First-principles data

We ran MACE-MPA-0 (machine-learned potential) on Mg4Au4Cd3Ga in P-43m and found that its lowest optical phonon at the zone centre (negative if imaginary) is 51.29 cm⁻¹. We ran r²SCAN on MgCdZn4O6 in Pmm2 and found that its lowest optical phonon at the zone centre (negative if imaginary) is 52.56 cm⁻¹, its mean lattice thermal conductivity at 300 K is 14.75 W/(m K) and its mean lattice thermal conductivity at 300 K with a single isotope of each element is 15.73 W/(m K). When InAl4P2Sb3 in R3m (at 4 GPa) is calculated with r²SCAN, the lowest optical phonon at the zone centre (negative if imaginary) is 36.69 cm⁻¹. We ran PBEsol on LuSbTe in I4/mmm and found that its lowest optical phonon at the zone centre (negative if imaginary) is 39.18 cm⁻¹. When AgCuZnSiSe4 in I-4 is calculated with PET-MAD-S 1.6 (machine-learned potential), the lowest optical phonon at the zone centre (negative if imaginary) is 46.41 cm⁻¹. We ran r²SCAN on InAl3P2Bi2 in Cmm2 and found that its lowest optical phonon at the zone centre (negative if imaginary) is 48.16 cm⁻¹, its mean lattice thermal conductivity at 300 K is 12.56 W/(m K) and its mean lattice thermal conductivity at 300 K with a single isotope of each element is 12.57 W/(m K). When Cu3Ir4Ga2 in P-3m1 is calculated with MACE-MPA-0 (machine-learned potential), the lowest optical phonon at the zone centre (negative if imaginary) is 71.48 cm⁻¹. When VWSe3Te in P3m1 (constrained to the TaWSe3Te lattice) is calculated with r²SCAN+D3(BJ), the lowest optical phonon at the zone centre (negative if imaginary) is 20.13 cm⁻¹. When Ge2SSe2Te in P3m1 is calculated with r²SCAN+rVV10, the lowest optical phonon at the zone centre (negative if imaginary) is 21.51 cm⁻¹. When Hg2PdCu3 in P-3m1 is calculated with PET-OMat-S (machine-learned potential), the lowest optical phonon at the zone centre (negative if imaginary) is 54.89 cm⁻¹. When AuSiAs in R3m is calculated with r²SCAN, the lowest optical phonon at the zone centre (negative if imaginary) is 85.12 cm⁻¹, the mean electronic relative permittivity is 11.25 and the long-wavelength refractive index (mean over directions) is 3.354. We ran PBEsol on Hg5Se2Te3 in R3m (+1.5% uniaxial strain along [1-100]) and found that its lowest optical phonon at the zone centre (negative if imaginary) is 15.88 cm⁻¹.